When orthorhombic AuCu₂Zn (space group No. 47) is calculated with PET-MAD-S 1.6 (machine-learned potential), the lowest optical phonon frequency at Γ (imaginary shown as negative) is 84.58 cm⁻¹. When beta-PbO2 (space group P42/mnm) (+1% biaxial strain in the (110) plane) is calculated with PET-MAD-S 1.6+D3(BJ) (machine-learned potential), the lowest optical phonon frequency at Γ (imaginary shown as negative) is 56.66 cm⁻¹. When tetragonal Al₂Sc₂Zr (space group No. 139) is calculated with DFT (PBEsol), the lowest optical phonon frequency at Γ (imaginary shown as negative) is 125.6 cm⁻¹. We ran DFT (r2SCAN) on tetragonal BaZrN₂ (space group No. 129) and found that its lowest optical phonon frequency at Γ (imaginary shown as negative) is 78.28 cm⁻¹. We ran PET-OMat-S (machine-learned potential) on cubic Ba₂NiSeO₆ (space group No. 225) (remark: not the ground state) and found that its lowest optical phonon frequency at Γ (imaginary shown as negative) is 132.3 cm⁻¹. We ran PET-OMat-S (machine-learned potential) on orthorhombic CaRhNi (space group No. 74) and found that its lowest optical phonon frequency at Γ (imaginary shown as negative) is 106.1 cm⁻¹. When monoclinic Zn₂Sb₂O₇ (space group No. 12) is calculated with DFT (r2SCAN), the lowest optical phonon frequency at Γ (imaginary shown as negative) is 57.73 cm⁻¹, the orientationally averaged electronic relative permittivity ε_r,∞ is 3.594 and the long-wavelength refractive index n_∞ averaged over polarisation directions is 1.896. We ran MACE-MPA-0 (machine-learned potential) on trigonal Sn₃C₃Si₂ (space group No. 156) and found that its lowest optical phonon frequency at Γ (imaginary shown as negative) is 48.83 cm⁻¹. When cubic Cd₃ZnO₄ (space group No. 215) (-0.5% biaxial strain in the (110) plane) is calculated with MACE-MPA-0+D3(BJ) (machine-learned potential), the lowest optical phonon frequency at Γ (imaginary shown as negative) is 67.50 cm⁻¹. When monoclinic Ca₂ZrSnN₄ (space group No. 10) is calculated with vdW-DF-cx, the lowest optical phonon frequency at Γ (imaginary shown as negative) is 92.94 cm⁻¹. When D019 MoIr₃ is calculated with PET-OMat-S (machine-learned potential), the lowest optical phonon frequency at Γ (imaginary shown as negative) is 84.53 cm⁻¹. When rhombohedral BaSrPtGe (space group No. 160) is calculated with SevenNet-l3i5 (machine-learned potential), the lowest optical phonon frequency at Γ (imaginary shown as negative) is 51.20 cm⁻¹.